When monoclinic SnPtS<sub>2</sub>Se<sub>2</sub> in Pm is calculated with PBE+D3(BJ), the conventional cell volume (Z = 2) is 257.2 Å³.
When orthorhombic K<sub>2</sub>Ni<sub>4</sub>Te<sub>3</sub>Se in Amm2 is calculated with HSE06, the cell volume is 462.5 Å³ and the number of formula units Z is 2.
We ran BEEF-vdW on LiNbIrTl in F-43m and found that its cell volume is 267.2 Å³ and its number of atoms in the cell is 16.
We ran AM05 on tetragonal niobium arsenide in I4<sub>1</sub>md and found that its unit cell volume is 138.3 Å³, its number of formula units Z is 4 and its volume per atom is 17.29 Å³.
When SrLaNiRuO6 in Pc is calculated with r²SCAN+U, the unit-cell volume is 243.6 Å³, the number of formula units Z is 2 and the volume per atom is 12.18 Å³.
When tetragonal Rh<sub>8</sub>Co in I4/mmm is calculated with PET-OMat-S (machine-learned potential), the cell volume V is 247.5 Å³, the number of atoms in the cell is 18 and the volume per atom is 13.75 Å³.
We ran LDA on Ga4AsBi3 in I-42m and found that its cell volume V (Z = 2) is 452.0 Å³.
We ran rev-vdW-DF2 on trigonal Pb<sub>4</sub>SiC<sub>3</sub> in P3m1 and found that its cell volume (Z = 1) is 168.1 Å³.
We ran r²SCAN on monoclinic Sr<sub>2</sub>Pd<sub>6</sub>In in C2/m and found that its unit cell volume is 363.6 Å³ and its number of formula units Z is 2.
When In2BAl2N5 in R3m is calculated with MACE-MPA-0 (machine-learned potential), the unit-cell volume (hexagonal axes) is 351.5 Å³, the number of atoms in the cell is 30 and the volume per atom is 11.72 Å³.
We ran HSE06 on body-centered cubic niobium metal and found that its volume of the conventional unit cell is 35.49 Å³ and its number of atoms in the cell is 2.
We ran r²SCAN on MnFe2Ga3 in Cmmm and found that its cell volume V (Z = 2) is 158.9 Å³.